Simulation summary

With r2SCAN+rVV10, we obtain for Ga3AsTeSe2 (Cm) (temperature: 300 K) a median free path ℓ of the phonons that carry heat of 52 nm, a v_median of heat-carrying phonons of 1.8 km s⁻¹ and a median phonon lifetime (heat-carrying modes) of 27 ps. Calculations on chalcopyrite MgGeP2 (001) on top of cubic BN (100) with r2SCAN+rVV10 yield an ideal work of separation (W_sep) of 2.41 J/m², a shortest interatomic distance across the interface of 1.79 angstrom and a potential step due to the interface dipole of -2.70 eV. Calculations on MgYNO (Pca2_1) with r2SCAN yield a Debye temperature ΘD from the average sound velocity of 594.5 K. Calculations on oxygen replacing tellurium (O(Te)) in pyrite-type magnesium ditelluride (Pa-3) (growth conditions giving the lowest defect formation energy) with r2SCAN+rVV10 with HSE06 band edges yield a defect formation energy of the 0 charge state for EF at the valence band edge of 3.21 eV, a defect formation energy of the -1 charge state for EF at the valence band edge of 3.59 eV and a defect formation energy of the -2 charge state for EF at the valence band edge of 4.47 eV. With r2SCAN with HSE06 band edges, we obtain for Zr on Pr's site in Pr4Ga2O9 (P21/c) (site 4e at 0.47 0.59 0.19, in the growth that favours it most) a defect formation energy of the +1 charge state for EF at the valence band edge of -2.55 eV. With r2SCAN, we obtain for the cesium lead fluoride Cs3Pb2F7 (I4/mmm) an electron occupation of the 5p subshell per cesium atom of 5.9, a barycentre of the filled part of the Cs 5p band referenced to the valence band edge Ev of -7.88 eV, an electron occupation of the 6s subshell per lead atom of 1.9, a barycentre of the filled part of the Pb 6s band referenced to the valence band edge Ev of -5.59 eV, an electron occupation of the 6p subshell per lead atom of 0.7 and a barycentre of the filled part of the Pb 6p band referenced to the valence band edge Ev of -4.58 eV. With r2SCAN+rVV10, we obtain for Eu3Bi2S4F4 (I4/mmm) a shortest Eu–F bond length of 2.44 angstrom and a shortest Bi–S bond length of 2.56 angstrom. With HSE06, we obtain for Ga2SnGeO7 (Cm) a calculated bandgap energy of 3.9 eV. With r2SCAN, we obtain for intermetallic Mg2AgGa9 (P4/mmm) an ε′(633 nm) of -43 and an ε″(633 nm) of 19. Calculations on the barium lanthanum selenide BaLa2Se4 (I-42d) with r2SCAN+rVV10 yield a first-order pressure coefficient of the electronic gap of -16.3 meV/GPa, a calculated band gap volume deformation potential of 0.95 eV, a calculated direct band gap deformation potential ∂Eg,dir/∂ln V of 0.58 eV and a bulk modulus (K) of 58.4 GPa. With HSE06 + SOC, we obtain for the AlxGa1−xAs (x = 0.5625)/GaAs1−xSbx (x = 0.0625) heterojunction, pseudomorphic on GaAs0.9375Sb0.0625(001) a conduction-band offset (GaAs0.9375Sb0.0625 minus Al0.5625Ga0.4375As) of -0.406 eV, a valence-band offset (Al0.5625Ga0.4375As minus GaAs0.9375Sb0.0625) of -0.410 eV, a calculated band gap of Al0.5625Ga0.4375As of 1.924 eV and a calculated band gap of GaAs0.9375Sb0.0625 of 1.107 eV. Calculations on an electron trapped by its own lattice distortion in germanium diphosphide (Pbam) with r2SCAN+rVV10 (remark: no self-trapped carrier was found) yield an energy gain upon self-trapping of 0.00 eV. With HSE06, we obtain for the aluminum–magnesium complex (Al(Hf)–Mg(Hf)) in ferroelectric orthorhombic hafnium oxide a defect magnetic moment μ in the q = -3 state of 0 Bohr magnetons. Calculations on Nb3Co on amorphous HfO2 with r2SCAN (remark: a learned potential made the glass; this method failed a lab check: effective work function on HfO₂) yield a WF_eff of 3.763 eV. Calculations on BaLaSiO3N (P2_12_12_1) with an estimate of Ce³⁺'s light (r2SCAN+U ΔSCF and a learned potential's force constants) yield a Ce(III) luminescence Stokes shift (est.) of 0.42 eV and an estimated spectral width of each of the two luminescence bands of trivalent cerium at 300 K of 260 meV. Calculations on the gadolinium tungsten oxide Gd2WO6 (P2/c) with r2SCAN yield a root-mean-square displacement of Gd along one axis at 0 K of 0.031 angstrom, a root-mean-square displacement of W along one axis at 0 K of 0.026 angstrom and a root-mean-square displacement of O along one axis at 0 K of 0.055 angstrom. Calculations on iridium(III) bromide (C2/m) with r2SCAN + SOC yield a Seebeck coefficient S of the undoped material at 900 K of -206 uV/K. With HSE06, we obtain for the calcium–vacancy complex (Ca(Y)–V(Y)) in cubic yttrium oxide (remark: the host may rearrange around Ca_Y–v_Y(0); another spin is within 0.1 eV) a defect magnetic moment μ in the q = 0 state of 0 Bohr magnetons. Calculations on intermetallic ScTiPdPt (F-43m) with r2SCAN yield a position of the reflectivity dip of 480 nm and a R_min at the reflectivity dip of 23 %. With r2SCAN+U, we obtain for Co3Mn3Ti2O16 (Cm) an electron occupation of the 3d subshell per cobalt atom of 6.9, a barycentre of the filled part of the Co 3d band referenced to the valence band edge Ev of -3.35 eV, an electron occupation of the 3d subshell per manganese atom of 4.8, a barycentre of the filled part of the Mn 3d band referenced to the valence band edge Ev of -3.71 eV, an electron occupation of the 3d subshell per titanium atom of 1.8 and a barycentre of the filled part of the Ti 3d band referenced to the valence band edge Ev of -3.29 eV. With HISS, we obtain for Y2In2S (R-3m) an average volume per atom of 26 Å³/atom. With r2SCAN+D4, we obtain for the yttrium carbide Y3C2 (P-3m1) an exfoliation energy of 84.1 meV/Å^2 and an exfoliation energy without dispersion correction of 76.51 meV/Å^2. With r2SCAN, we obtain for intermetallic TaMnIrAl (F-43m) (temperature: 300 K) a phonon frequency below which 50% of the heat is carried of 87 cm-1 and a phonon frequency below which 90% of the heat is carried of 141 cm-1. Calculations on intermetallic TiNb2Rh9 (P4/mmm) with r2SCAN yield an electron occupation of the 3d subshell per titanium atom of 2.7, a band center ε_3d − EF of occupied Ti states of -2.40 eV, an electron occupation of the 4d subshell per niobium atom of 4.0, a band center ε_4d − EF of occupied Nb states of -3.21 eV, an electron occupation of the 4d subshell per rhodium atom of 8.2 and a band center ε_4d − EF of occupied Rh states of -2.96 eV.